[DFT-r2SCAN] La2Rh5SnB2 (P4/mbm): plasma frequency = 4.05 eV, rms Fermi velocity ⟨v_F²⟩^(1/2) = 5.68 ×10⁵ m/s, ρλ = 18.2 ×10⁻¹⁶ Ω m², min. plasma freq. = 2.87 eV, maximum Drude plasma frequency = 5.72 eV, resistivity × MFP along the best axis = 9.33 ×10⁻¹⁶ Ω m²
[DFT-r2SCAN] monoclinic Na₂GaAs₂ (C2/m): plasma frequency = 1.18 eV, rms Fermi velocity ⟨v_F²⟩^(1/2) = 2.82 ×10⁵ m/s, ρλ = 115 ×10⁻¹⁶ Ω m², min. plasma freq. = 0.52 eV, maximum Drude plasma frequency = 1.88 eV, resistivity × MFP along the best axis = 48.7 ×10⁻¹⁶ Ω m²
[DFT-r2SCAN] LuFe2 (P63/mmc): plasma frequency = 2.82 eV, rms Fermi velocity ⟨v_F²⟩^(1/2) = 2.21 ×10⁵ m/s, ρλ = 17.9 ×10⁻¹⁶ Ω m², min. plasma freq. = 2.62 eV, maximum Drude plasma frequency = 2.91 eV, resistivity × MFP along the best axis = 16.4 ×10⁻¹⁶ Ω m²
[DFT-r2SCAN] monoclinic TaRhPt₃ (C2/c): plasma frequency = 3.27 eV, rms Fermi velocity ⟨v_F²⟩^(1/2) = 2.47 ×10⁵ m/s, ρλ = 13.1 ×10⁻¹⁶ Ω m², min. plasma freq. = 2.74 eV, maximum Drude plasma frequency = 3.70 eV, resistivity × MFP along the best axis = 10.7 ×10⁻¹⁶ Ω m²
[DFT-r2SCAN] Cr4InGeC2 (P-6m2): plasma frequency = 3.24 eV, rms Fermi velocity ⟨v_F²⟩^(1/2) = 3.40 ×10⁵ m/s, ρλ = 17.6 ×10⁻¹⁶ Ω m², min. plasma freq. = 1.58 eV, maximum Drude plasma frequency = 3.80 eV, resistivity × MFP along the best axis = 12.7 ×10⁻¹⁶ Ω m²
[DFT-r2SCAN] Sc2Ni4ZnGa3 (P-4m2): plasma frequency = 4.37 eV, rms Fermi velocity ⟨v_F²⟩^(1/2) = 4.87 ×10⁵ m/s, ρλ = 12.9 ×10⁻¹⁶ Ω m², min. plasma freq. = 3.11 eV, maximum Drude plasma frequency = 4.88 eV, resistivity × MFP along the best axis = 10.4 ×10⁻¹⁶ Ω m²
[DFT-r2SCAN] monoclinic Co₃Sn₅Ge (C2/m): plasma frequency = 3.06 eV, rms Fermi velocity ⟨v_F²⟩^(1/2) = 5.23 ×10⁵ m/s, ρλ = 35.7 ×10⁻¹⁶ Ω m², min. plasma freq. = 2.81 eV, maximum Drude plasma frequency = 3.41 eV, resistivity × MFP along the best axis = 29.0 ×10⁻¹⁶ Ω m²
[DFT-r2SCAN] trigonal Y₃Cu₂Ga (P3̄m1): plasma frequency = 2.55 eV, rms Fermi velocity ⟨v_F²⟩^(1/2) = 3.21 ×10⁵ m/s, ρλ = 27.1 ×10⁻¹⁶ Ω m², min. plasma freq. = 2.45 eV, maximum Drude plasma frequency = 2.60 eV, resistivity × MFP along the best axis = 25.8 ×10⁻¹⁶ Ω m²
[DFT-r2SCAN] Dy2Rh3Si5 (Ibam): plasma frequency = 2.72 eV, rms Fermi velocity ⟨v_F²⟩^(1/2) = 3.60 ×10⁵ m/s, ρλ = 25.9 ×10⁻¹⁶ Ω m², min. plasma freq. = 2.38 eV, maximum Drude plasma frequency = 3.00 eV, resistivity × MFP along the best axis = 21.6 ×10⁻¹⁶ Ω m²
[DFT-r2SCAN] tetragonal Sr₃LaSi₈ (P4̄m2): plasma frequency = 3.20 eV, rms Fermi velocity ⟨v_F²⟩^(1/2) = 5.64 ×10⁵ m/s, ρλ = 30.0 ×10⁻¹⁶ Ω m², min. plasma freq. = 2.06 eV, maximum Drude plasma frequency = 3.64 eV, resistivity × MFP along the best axis = 24.2 ×10⁻¹⁶ Ω m²
[DFT-r2SCAN] orthorhombic NbNi₂Ir (Pmmn): plasma frequency = 2.41 eV, rms Fermi velocity ⟨v_F²⟩^(1/2) = 2.73 ×10⁵ m/s, ρλ = 26.2 ×10⁻¹⁶ Ω m², min. plasma freq. = 2.38 eV, maximum Drude plasma frequency = 2.42 eV, resistivity × MFP along the best axis = 26.0 ×10⁻¹⁶ Ω m²
[DFT-r2SCAN] orthorhombic V₅Mn (Imma): plasma frequency = 4.53 eV, rms Fermi velocity ⟨v_F²⟩^(1/2) = 3.11 ×10⁵ m/s, ρλ = 8.11 ×10⁻¹⁶ Ω m², min. plasma freq. = 2.28 eV, maximum Drude plasma frequency = 5.95 eV, resistivity × MFP along the best axis = 4.60 ×10⁻¹⁶ Ω m²
[r2SCAN+rVV10] monoclinic Y₆SnSb₅ (C2/m): plasma frequency = 2.79 eV, rms Fermi velocity ⟨v_F²⟩^(1/2) = 5.87 ×10⁵ m/s, ρλ = 39.9 ×10⁻¹⁶ Ω m², min. plasma freq. = 2.76 eV, maximum Drude plasma frequency = 2.84 eV, resistivity × MFP along the best axis = 39.1 ×10⁻¹⁶ Ω m²
[DFT-r2SCAN] PuMnRuSi2 (I-4m2): plasma frequency = 2.20 eV, rms Fermi velocity ⟨v_F²⟩^(1/2) = 2.22 ×10⁵ m/s, ρλ = 25.7 ×10⁻¹⁶ Ω m², min. plasma freq. = 1.23 eV, maximum Drude plasma frequency = 2.55 eV, resistivity × MFP along the best axis = 19.7 ×10⁻¹⁶ Ω m²
[DFT-r2SCAN] tetragonal CaPdGa₅ (P4/mmm): plasma frequency = 5.80 eV, rms Fermi velocity ⟨v_F²⟩^(1/2) = 8.89 ×10⁵ m/s, ρλ = 13.8 ×10⁻¹⁶ Ω m², min. plasma freq. = 5.04 eV, maximum Drude plasma frequency = 6.14 eV, resistivity × MFP along the best axis = 12.4 ×10⁻¹⁶ Ω m²
[DFT-r2SCAN] tetragonal BaNiSn₂Ge (I4mm): plasma frequency = 3.87 eV, rms Fermi velocity ⟨v_F²⟩^(1/2) = 6.23 ×10⁵ m/s, ρλ = 21.7 ×10⁻¹⁶ Ω m², min. plasma freq. = 3.50 eV, maximum Drude plasma frequency = 4.04 eV, resistivity × MFP along the best axis = 20.4 ×10⁻¹⁶ Ω m²
[DFT-r2SCAN] hexagonal Zr₃Ti₂Au₃ (P6₃/mcm): plasma frequency = 2.10 eV, rms Fermi velocity ⟨v_F²⟩^(1/2) = 2.21 ×10⁵ m/s, ρλ = 27.7 ×10⁻¹⁶ Ω m², min. plasma freq. = 1.46 eV, maximum Drude plasma frequency = 3.00 eV, resistivity × MFP along the best axis = 15.0 ×10⁻¹⁶ Ω m²
[DFT-r2SCAN] ZrMnNi6 (P4/mmm): plasma frequency = 3.46 eV, rms Fermi velocity ⟨v_F²⟩^(1/2) = 3.29 ×10⁵ m/s, ρλ = 17.3 ×10⁻¹⁶ Ω m², min. plasma freq. = 2.24 eV, maximum Drude plasma frequency = 3.93 eV, resistivity × MFP along the best axis = 14.1 ×10⁻¹⁶ Ω m²
[DFT-r2SCAN] Ir2CuZn (C2/m): plasma frequency = 5.42 eV, rms Fermi velocity ⟨v_F²⟩^(1/2) = 4.16 ×10⁵ m/s, ρλ = 8.61 ×10⁻¹⁶ Ω m², min. plasma freq. = 3.58 eV, maximum Drude plasma frequency = 6.31 eV, resistivity × MFP along the best axis = 7.27 ×10⁻¹⁶ Ω m²
[DFT-r2SCAN] orthorhombic MgCo₅Zn₇ (Imm2): plasma frequency = 5.08 eV, rms Fermi velocity ⟨v_F²⟩^(1/2) = 7.02 ×10⁵ m/s, ρλ = 15.2 ×10⁻¹⁶ Ω m², min. plasma freq. = 4.09 eV, maximum Drude plasma frequency = 5.59 eV, resistivity × MFP along the best axis = 12.5 ×10⁻¹⁶ Ω m²
[DFT-r2SCAN] rhombohedral LaHf₂Ni₉ (R3̄m): plasma frequency = 2.51 eV, rms Fermi velocity ⟨v_F²⟩^(1/2) = 2.02 ×10⁵ m/s, ρλ = 17.9 ×10⁻¹⁶ Ω m², min. plasma freq. = 2.50 eV, maximum Drude plasma frequency = 2.51 eV, resistivity × MFP along the best axis = 17.7 ×10⁻¹⁶ Ω m²
[DFT-r2SCAN] cubic MgTiPtCu (F4̄3m): plasma frequency = 4.13 eV, rms Fermi velocity ⟨v_F²⟩^(1/2) = 3.66 ×10⁵ m/s, ρλ = 10.7 ×10⁻¹⁶ Ω m²
[DFT-r2SCAN] orthorhombic Ti₈IrSn₂ (Immm): plasma frequency = 1.48 eV, rms Fermi velocity ⟨v_F²⟩^(1/2) = 1.33 ×10⁵ m/s, ρλ = 32.4 ×10⁻¹⁶ Ω m², min. plasma freq. = 1.06 eV, maximum Drude plasma frequency = 1.69 eV, resistivity × MFP along the best axis = 26.4 ×10⁻¹⁶ Ω m²
[DFT-r2SCAN] Cu7Ge3 (C2/m): plasma frequency = 7.02 eV, rms Fermi velocity ⟨v_F²⟩^(1/2) = 9.08 ×10⁵ m/s, ρλ = 9.40 ×10⁻¹⁶ Ω m², min. plasma freq. = 6.50 eV, maximum Drude plasma frequency = 7.34 eV, resistivity × MFP along the best axis = 8.81 ×10⁻¹⁶ Ω m²
[DFT-r2SCAN] tetragonal MgIr₄ZnGa₂ (P4/mmm): plasma frequency = 6.59 eV, rms Fermi velocity ⟨v_F²⟩^(1/2) = 10.4 ×10⁵ m/s, ρλ = 11.9 ×10⁻¹⁶ Ω m², min. plasma freq. = 6.16 eV, maximum Drude plasma frequency = 6.79 eV, resistivity × MFP along the best axis = 11.2 ×10⁻¹⁶ Ω m²
[DFT-r2SCAN] Fe2Ni3Rh4 (C2/m): plasma frequency = 4.69 eV, rms Fermi velocity ⟨v_F²⟩^(1/2) = 3.50 ×10⁵ m/s, ρλ = 9.33 ×10⁻¹⁶ Ω m², min. plasma freq. = 3.86 eV, maximum Drude plasma frequency = 5.80 eV, resistivity × MFP along the best axis = 6.02 ×10⁻¹⁶ Ω m²
[DFT-r2SCAN] rhombohedral Ti₂Co₃Ga₂ (R3̄m): plasma frequency = 2.65 eV, rms Fermi velocity ⟨v_F²⟩^(1/2) = 3.48 ×10⁵ m/s, ρλ = 25.2 ×10⁻¹⁶ Ω m², min. plasma freq. = 2.34 eV, maximum Drude plasma frequency = 2.79 eV, resistivity × MFP along the best axis = 22.7 ×10⁻¹⁶ Ω m²
[DFT-r2SCAN] Hf4C2AsP (P-6m2): plasma frequency = 4.43 eV, rms Fermi velocity ⟨v_F²⟩^(1/2) = 5.26 ×10⁵ m/s, ρλ = 13.6 ×10⁻¹⁶ Ω m², min. plasma freq. = 1.78 eV, maximum Drude plasma frequency = 5.28 eV, resistivity × MFP along the best axis = 9.71 ×10⁻¹⁶ Ω m²
[DFT-r2SCAN] trigonal Nb₃V₈Al (P3m1): plasma frequency = 2.65 eV, rms Fermi velocity ⟨v_F²⟩^(1/2) = 1.83 ×10⁵ m/s, ρλ = 14.3 ×10⁻¹⁶ Ω m², min. plasma freq. = 1.51 eV, maximum Drude plasma frequency = 3.07 eV, resistivity × MFP along the best axis = 11.0 ×10⁻¹⁶ Ω m²
[r2SCAN+U] tetragonal BiMnIrO₆ (P4₂nm): plasma frequency = 0.83 eV, rms Fermi velocity ⟨v_F²⟩^(1/2) = 1.78 ×10⁵ m/s, ρλ = 145 ×10⁻¹⁶ Ω m², min. plasma freq. = 0.77 eV, maximum Drude plasma frequency = 0.95 eV, resistivity × MFP along the best axis = 139 ×10⁻¹⁶ Ω m²
[DFT-r2SCAN] monoclinic ScZr₄Ru (C2/m): plasma frequency = 3.00 eV, rms Fermi velocity ⟨v_F²⟩^(1/2) = 2.99 ×10⁵ m/s, ρλ = 18.0 ×10⁻¹⁶ Ω m², min. plasma freq. = 2.92 eV, maximum Drude plasma frequency = 3.05 eV, resistivity × MFP along the best axis = 16.9 ×10⁻¹⁶ Ω m²
[DFT-r2SCAN] Zr3CS3 (P21/m): plasma frequency = 2.31 eV, rms Fermi velocity ⟨v_F²⟩^(1/2) = 4.16 ×10⁵ m/s, ρλ = 42.1 ×10⁻¹⁶ Ω m², min. plasma freq. = 1.08 eV, maximum Drude plasma frequency = 3.61 eV, resistivity × MFP along the best axis = 18.1 ×10⁻¹⁶ Ω m²